CrPSeS3 [C2/m] by r2SCAN+rVV10 → rms displacement along one axis at 0 K (Cr) 0.043 Å, rms displacement along one axis at 0 K (P) 0.047 Å, rms displacement along one axis at 0 K (Se) 0.042 Å, rms displacement along one axis at 0 K (S) 0.053 Å
RbInSe2O6 [Pnma] by r2SCAN meta-GGA → rms displacement along one axis at 0 K (Rb) 0.054 Å, rms displacement along one axis at 0 K (In) 0.036 Å, rms displacement along one axis at 0 K (Se) 0.041 Å, rms displacement along one axis at 0 K (O) 0.066 Å
tungsten digermanide (WGe2) [I4/mmm] by r2SCAN meta-GGA → rms displacement along one axis at 0 K (W) 0.027 Å, rms displacement along one axis at 0 K (Ge) 0.036 Å